First-principles data

According to PBE+D3(BJ), a sheet of Ga2SeS (P3m1) (3 layers) has a cleavage energy E$_{cl}$ of 0.31 J/m².
According to PBEsol+D3, an atomically thin sheet of Bi1 S3 Sb1 (#12) (1-layer slab) (remark: doubtful: it includes the strain energy of another functional's geometry) has a cleavage energy E$_{cl}$ of 0.47 J/m².
According to rev-vdW-DF2, an atomically thin sheet of I6 Pb1 Sn1 (#146) (thickness of 2 layers) has a cleavage energy E$_{cl}$ of 0.23 J/m².
According to SevenNet-l3i5+D3(BJ) (machine-learned potential), an atomically thin sheet of Bi1 Sb3 Se4 Te2 (#6) (thickness of 2 layers) has a cleavage energy E$_{cl}$ of 0.41 J/m².
According to r2SCAN+rVV10, a sheet of Hf2ZrSe3Te3 (Cm) (2 layers) has a cleavage energy E$_{cl}$ of 0.31 J/m².
At the PBE+D3(BJ) level, an atomically thin sheet of Ca1 H2 O2 (#164) (1-layer slab) shows a cleavage energy E$_{cl}$ of 0.49 J/m².
According to revPBE+D3(BJ), a sheet of SnSSe (P3m1) (2 layers) has a cleavage energy E$_{cl}$ of 0.63 J/m².
At the PBE+D3(BJ) level, an atomically thin sheet of Ni1 Se5 Ta2 (#63) (1-layer slab) shows a cleavage energy E$_{cl}$ of 0.50 J/m².
At the PBE+D3(BJ) level, an atomically thin sheet of Ni1 S5 Ta2 (#63) (1-layer slab) shows a cleavage energy E$_{cl}$ of 0.46 J/m².
According to MACE-MPA-0+D3(BJ) (machine-learned potential), an atomically thin sheet of As1 Ca1 Te3 (#148) (thickness of 3 layers) has a cleavage energy E$_{cl}$ of 0.42 J/m².
According to r2SCAN+D3(BJ), an atomically thin sheet of S2 Ta1 (#166) (thickness of 4 layers) has a cleavage energy E$_{cl}$ of 0.48 J/m².
At the PBE+D3(BJ) level, an atomically thin sheet of vulcanite (CuTe) (#59) (thickness of 3 layers) shows a cleavage energy E$_{cl}$ of 0.59 J/m².
At the DFT (LDA) level, an atomically thin sheet of Ga2 Se1 Te1 (#160) (1-layer slab) shows a cleavage energy E$_{cl}$ of 0.16 J/m².
According to PBE+D3(BJ), an atomically thin sheet of Se4 Sn1 Zr1 (#10) (1-layer slab) has a cleavage energy E$_{cl}$ of 0.40 J/m².
At the r2SCAN+D3(BJ) level, an atomically thin sheet of O1 S2 Sb2 (#12) (thickness of 2 layers) shows a cleavage energy E$_{cl}$ of 0.43 J/m².
At the PBE+D3(BJ) level, an atomically thin sheet of Ta1 Te8 Zr3 (#10) (thickness of 2 layers) shows a cleavage energy E$_{cl}$ of 0.62 J/m².
According to r2SCAN+D3(BJ), a sheet of SbAsO4 (P21/m) (1 layer) has a cleavage energy E$_{cl}$ of 0.46 J/m².
At the PBE+D3(BJ) level, a sheet of γ-InSe (R3m) (1 layer) shows a cleavage energy E$_{cl}$ of 0.31 J/m².
At the rev-vdW-DF2 level, a sheet of graphite (C) (P63/mmc) (1 layer) shows a cleavage energy E$_{cl}$ of 0.37 J/m².
At the MACE-MPA-0+D3(BJ) (machine-learned potential) level, an atomically thin sheet of γ-GaSe (#160) (1-layer slab) shows a cleavage energy E$_{cl}$ of 0.32 J/m².
At the rev-vdW-DF2 level, an atomically thin sheet of I1 In1 P1 Ta1 (#156) (thickness of 3 layers) shows a cleavage energy E$_{cl}$ of 0.32 J/m².
At the PET-OMat-S+D3(BJ) (machine-learned potential) level, an atomically thin sheet of S1 Se3 W2 (#8) (thickness of 2 layers) shows a cleavage energy E$_{cl}$ of 0.56 J/m².
At the r2SCAN+D3(BJ) level, a sheet of GeSSe (P3m1) (1 layer) shows a cleavage energy E$_{cl}$ of 0.32 J/m².
According to PBE+D3(BJ), an atomically thin sheet of Bi2 Te3 (#166) (1-layer slab) has a cleavage energy E$_{cl}$ of 0.46 J/m².
At the PET-OMat-S+D3(BJ) (machine-learned potential) level, an atomically thin sheet of Br1 In2 P1 (#31) (thickness of 2 layers) shows a cleavage energy E$_{cl}$ of 0.22 J/m².
At the PBE+D3(BJ) level, an atomically thin sheet of Se4 Ta1 W1 (#12) (1-layer slab) shows a cleavage energy E$_{cl}$ of 0.60 J/m².
At the PBE+D3(BJ) level, an atomically thin sheet of S1 Se1 W1 (#164) (1-layer slab) shows a cleavage energy E$_{cl}$ of 0.57 J/m².
At the DFT (LDA) level, an atomically thin sheet of r-BN (thickness of 4 layers) shows a cleavage energy E$_{cl}$ of 0.34 J/m².
At the r2SCAN+D3(BJ) level, an atomically thin sheet of H1 Si1 (#164) (thickness of 2 layers) shows a cleavage energy E$_{cl}$ of 0.18 J/m².
According to r2SCAN+D3(BJ), a sheet of Nb2SeS3Br4 (Cm) (3 layers) has a cleavage energy E$_{cl}$ of 0.27 J/m².
According to optB88-vdW, an atomically thin sheet of S1 Sb1 Sc1 Te2 (#160) (1-layer slab) has a cleavage energy E$_{cl}$ of 0.54 J/m².
According to PBE+D3(BJ), a sheet of NiTiCl6 (R3) (2 layers) has a cleavage energy E$_{cl}$ of 0.22 J/m².